DFT results

According to r²SCAN+rVV10, C5H5CuN3O5 (Pnma) has an electrons per atom (filled shells, N 2p) of 2.7, a band centre from the valence band top (filled shells, N 2p) of -6.03 eV, an electrons per atom (filled shells, H 1s) of 0.6 and a band centre from the valence band top (filled shells, H 1s) of -6.52 eV.
According to r2SCAN, Sc₅PS₄ (Immm, no. 71) has a nearest neighbours (Sc–P) of 2.59 Å and a nearest neighbours (Sc–S) of 2.61 Å.
According to PET-OMAD-S (machine-learned potential), Au₄Pb₄Bi₃Sb (P4̄3m, no. 215) has a formation energy of -0.04 eV/atom.
According to r²SCAN+rVV10, TeS (P3₂21, no. 154) has a density of 4.63 g/cm³, an energy above competing phases of 47 meV/atom and a cohesive energy of 2.74 eV/atom.
According to r2SCAN, β-BaMo₂TeO₉ has a hole Frohlich coupling of 7.58 and a mean longitudinal polar phonon of 47 meV.
According to MS-PBEl, LuZnSn₂ (P4/nmm, no. 129) has a density of states within about 0.2 eV of the Fermi level of 0.396 states/eV per atom.
At the r2SCAN level, BaAgZn (P6̄m2, no. 187) shows a states at the Fermi level per eV per atom of its element (Ba 5d) of 1.04, a states at the Fermi level per eV per atom of its element (Ag 4d) of 0.033 and a states at the Fermi level per eV per atom of its element (Zn 3d) of 0.004.
At the HISS level, δ-tungsten mononitride (P6̄m2, no. 187) (under +0.75% shear between [0001] and [11̄00]) shows a calculated band gap of 0.00 eV.
At the r2SCAN level, Mg₃GeN (Pm3̄m, no. 221) shows a volume of 15.2 Å³/atom.
According to r²SCAN+rVV10 shifted to the HSE06 gap, C₁₄H₁₄Br₂N₆O (P1̄, no. 2) has a refractive index at long wavelengths of 1.81, an electronic permittivity of 3.26, a refractive index at 589 nm of 1.86, a birefringence at long wavelengths of 0.474, a birefringence at 589 nm of 0.544 and a Abbe number of 18.
At the r2SCAN level, Sc6CuAu5 (Cmmm) shows a states at Fermi level with spin-orbit coupling of 0.66 per eV per atom.
According to r²SCAN+D3(BJ), Hg₂Ga₂Se₃Te (R3m, no. 160) (remark: without LO-TO splitting) has a highest zone-center phonon frequency of 266 cm-1.
According to r²SCAN+rVV10, NiVTe₅ (Cmcm, no. 63) has a states at the Fermi level of 0.32 per eV per atom.
According to r2SCAN, an electron trapped by its own lattice distortion in PZT 20/80 (Cmm2, no. 35) has a trapping energy of 0.06 eV, a level below conduction band of 0.47 eV and a distortion energy of 0.41 eV.
At the r2SCAN level, AgCu₂SbSe₄ (I4̄2m, no. 121) shows a volume of 24.2 Å³/atom.
At the HISS level, Tl₂H₂I₃Br (Fmm2, no. 42) (+1% biaxial (001) strain at constant perpendicular cell length) shows a lowest optical phonon at the zone centre (negative if imaginary) of -62.73 cm⁻¹.